At the r2SCAN with HSE06 band edges level, a S antisite on the Se site (S(Se)) in triclinic GaPSeS3 in No. 1 (in the growth that favours it most) shows a formation energy with Fermi level in mid gap of -0.01 eV. At the r2SCAN with HSE06 band edges level, F on S's site in 8H-ZnS in P63mc (site 2b at 1/3 2/3 0.84, in the growth that favours it most) (remark: further charges may be stable) shows a formation energy with Fermi level in mid gap of 1.00 eV. At the r2SCAN with HSE06 band edges level, a Zn vacancy (V(Zn)) in monoclinic Y2ZnO4 in No. 12 (in the growth that favours it most) shows a formation energy with Fermi level in mid gap of 0.94 eV. According to r2SCAN+rVV10 with HSE06 band edges, Nd on Ba's site in Ba3SnTeS4 in Cmcm (site 4c at 0 0.05 0.25, in the growth that favours it most) has a formation energy with Fermi level in mid gap of 1.12 eV. At the r2SCAN with HSE06 band edges level, interstitial O in YAG (Y3Al5O12) in Ia-3d (in the growth that favours it most) shows a formation energy with Fermi level in mid gap of 3.21 eV. According to r2SCAN with HSE06 band edges, a Be vacancy (V(Be)) in orthorhombic Cd2BeO3 in No. 36 (in the growth that favours it most) (remark: further charges may be stable) has a formation energy with Fermi level in mid gap of 3.83 eV. According to r2SCAN+rVV10 with HSE06 band edges, a Se atom occupying an As lattice site (Se(As)) in hexagonal LiBaAs in No. 187 (in the growth that favours it most) has a formation energy with Fermi level in mid gap of -0.08 eV. At the r2SCAN with HSE06 band edges level, a F atom occupying an O lattice site (F(O)) in orthorhombic RbNa2BO3 in No. 59 (site 2b at 0.25 0.75 0.96, in the growth that favours it most) shows a formation energy with Fermi level in mid gap of 0.83 eV. According to r2SCAN+rVV10 with HSE06 band edges, interstitial H in In3AsP2 in Cc (in the growth that favours it most) has a formation energy with Fermi level in mid gap of 1.47 eV. At the r2SCAN with HSE06 band edges level, Mo on Sr's site in scheelite-type SrMoO4 in I41/a (in the growth that favours it most) shows a formation energy with Fermi level in mid gap of 2.18 eV. According to r2SCAN with HSE06 band edges, a F vacancy (V(F)) in monoclinic KBOF2 in No. 14 (site 4e at 0.49 0.65 0.07, in the growth that favours it most) (remark: further charges may be stable) has a formation energy with Fermi level in mid gap of 0.12 eV. At the r2SCAN with HSE06 band edges level, a Ga antisite on the Zn site (Ga(Zn)) in triclinic AgZn3GaS5 in No. 1 (site 1a at 0.5 0.34 1.0, in the growth that favours it most) (remark: further charges may be stable) shows a formation energy with Fermi level in mid gap of 0.14 eV. According to r2SCAN with HSE06 band edges, a B atom occupying a Si lattice site (B(Si)) in monoclinic NaSi in No. 15 (site 8f at 0.1 0.46 0.86, in the growth that favours it most) has a formation energy with Fermi level in mid gap of 1.84 eV. According to r2SCAN+rVV10 with HSE06 band edges, a N atom occupying a Se lattice site (N(Se)) in tetragonal AgGa2AsSe2 in No. 119 (in the growth that favours it most) has a formation energy with Fermi level in mid gap of 2.63 eV. According to r2SCAN with HSE06 band edges, a Sn vacancy (V(Sn)) in langasite-type La3Ga5SnO14 (in the growth that favours it most) (remark: By its imaginary polar vibration the perfect crystal would distort at 0 K, and these numbers are for the undistorted form) has a formation energy with Fermi level in mid gap of 3.88 eV. At the r2SCAN with HSE06 band edges level, F on O's site in Sr6Al7O16F in I-42d (site 16e at 0.07 0.19 0.31, in the growth that favours it most) shows a formation energy with Fermi level in mid gap of -0.68 eV. At the r2SCAN with HSE06 band edges level, interstitial Li in Si5O(PO4)6 in R-3 (in the growth that favours it most) (remark: further charges may be stable) shows a formation energy with Fermi level in mid gap of 1.17 eV. At the r2SCAN with HSE06 band edges level, a Si atom occupying a B lattice site (Si(B)) in orthorhombic Li4CaB10O16(OH)4 in No. 30 (site 2b at 0.5 0 0.97, in the growth that favours it most) shows a formation energy with Fermi level in mid gap of 1.41 eV. At the r2SCAN+rVV10 with HSE06 band edges level, a S self-interstitial (S(i)) in monoclinic Ge2SiS4 in No. 14 (in the growth that favours it most) (remark: further charges may be stable) shows a formation energy with Fermi level in mid gap of 1.16 eV. At the r2SCAN with HSE06 band edges level, a Tb atom occupying a Mg lattice site (Tb(Mg)) in orthorhombic Mg2AsN3 in No. 36 (in equilibrium with the phases into which the crystal would decompose) shows a formation energy with Fermi level in mid gap of 1.35 eV. At the r2SCAN with HSE06 band edges level, a S atom occupying a N lattice site (S(N)) in monoclinic RbC4N5 in No. 14 (site 4e at 0.12 0.63 0.91, in equilibrium with the phases into which the crystal would decompose) (remark: further charges may be stable) shows a formation energy with Fermi level in mid gap of 1.06 eV. At the r2SCAN with HSE06 band edges level, In vacancy in Mg2InPN4 in Pmn21 (in equilibrium with the phases into which the crystal would decompose) shows a formation energy with Fermi level in mid gap of 5.24 eV. At the r2SCAN with HSE06 band edges level, Si vacancy in thortveitite (Sc2Si2O7) in C2/m (in the growth that favours it most) (remark: further charges may be stable) shows a formation energy with Fermi level in mid gap of 6.20 eV. At the r2SCAN with HSE06 band edges level, interstitial P in In3GaP4 in P-43m (in the growth that favours it most) shows a formation energy with Fermi level in mid gap of 2.58 eV. At the r2SCAN with HSE06 band edges level, a Be self-interstitial (Be(i)) in tetragonal CdBeS2 in No. 122 (in the growth that favours it most) (remark: further charges may be stable) shows a formation energy with Fermi level in mid gap of 2.22 eV. According to r2SCAN with HSE06 band edges, a Ca antisite on the Ba site (Ca(Ba)) in orthorhombic Ba3CaSi2 in No. 72 (site 4a at 0 0 0.25, in the growth that favours it most) has a formation energy with Fermi level in mid gap of -0.06 eV. According to r2SCAN+rVV10 with HSE06 band edges, As on Te's site in CaTe2 in Pa-3 (in the growth that favours it most) has a formation energy with Fermi level in mid gap of 1.58 eV. At the r2SCAN+rVV10 with HSE06 band edges level, a Sb atom occupying a Se lattice site (Sb(Se)) in orthorhombic RbAgSe4 in No. 19 (site 4a at 0.14 0.36 0.82, in the growth that favours it most) shows a formation energy with Fermi level in mid gap of 1.24 eV. According to r2SCAN with HSE06 band edges, an Al atom occupying a Sc lattice site (Al(Sc)) in orthorhombic Sc2S3 in No. 70 (site 16g at 0.12 0.12 0.04, in the growth that favours it most) has a formation energy with Fermi level in mid gap of 0.41 eV. According to r2SCAN with HSE06 band edges, an Al atom occupying a Si lattice site (Al(Si)) in orthorhombic BaZn2Si2O7 in No. 63 (in the growth that favours it most) (remark: further charges may be stable) has a formation energy with Fermi level in mid gap of 1.14 eV. At the r2SCAN+rVV10 with HSE06 band edges level, In on Cd's site in HgCdSeS in R3m (in the growth that favours it most) shows a formation energy with Fermi level in mid gap of -0.23 eV. At the r2SCAN with HSE06 band edges level, a Ba vacancy (Vac(Ba)) in orthorhombic BaV2O6 in No. 21 (site 2a at 0 0 0, in the growth that favours it most) (remark: further charges may be stable) shows a formation energy with Fermi level in mid gap of 1.98 eV.